{"compound": "Ga₂Ir₂Sr₃", "space_group": "Pbcm, no. 57", "method": "DFT (r2SCAN)", "electrons per atom (filled shells, Ir 5d)": 8.4, "band centre from the Fermi level (filled shells, Ir 5d) [eV]": -2.05, "electrons per atom (filled shells, Ga 4s)": 1.5, "band centre from the Fermi level (filled shells, Ga 4s) [eV]": -6.39, "electrons per atom (filled shells, Ga 4p)": 2.6, "band centre from the Fermi level (filled shells, Ga 4p) [eV]": -2.23}
{"compound": "NiCuSbS₃", "space_group": "P2₁2₁2₁, no. 19", "method": "DFT (r2SCAN)", "formation energy [eV/atom]": -0.39}
{"compound": "Rh₄Cu₃YO₁₂", "space_group": "Im3̄, no. 204", "method": "r2SCAN+U", "volume [Å³/atom]": 10.3}
{"compound": "La3Rh2Cu2Si4", "space_group": "Immm", "method": "DFT (r2SCAN)", "volume [Å³/atom]": 19.4}
{"compound": "tetragonal Sr₃Ti₂O₇(001)/tetragonal SrS₂(001) heterojunction", "method": "r2SCAN+rVV10 with HSE06 band edges", "valence offset (film less substrate) [eV]": 0.455, "conduction offset (film less substrate) [eV]": 1.53}
{"compound": "K3AuO", "space_group": "Pm-3m", "system": "(100) surface, ending in half a plane of KAu over K2O", "method": "r2SCAN+rVV10", "calculated gap at face [eV]": 0.64}
{"compound": "lutetium niobate", "space_group": "P2/c, no. 13", "system": "conduction electrons", "method": "HSE06+SOC", "Seebeck coefficient at 600 K (doping 1e+18 per cm³) [μV/K]": -764, "Seebeck coefficient at 600 K (doping 1e+19 per cm³) [μV/K]": -566, "Seebeck coefficient at 600 K (doping 1e+20 per cm³) [μV/K]": -368, "Seebeck coefficient at 600 K (doping 1e+21 per cm³) [μV/K]": -179}
{"compound": "AlRuNiY₂", "space_group": "Imm2, no. 44", "method": "DFT (r2SCAN)", "elastic constant (C44) [GPa]": 15.1, "elastic constant (C55) [GPa]": 52.3, "elastic constant (C66) [GPa]": 32.9}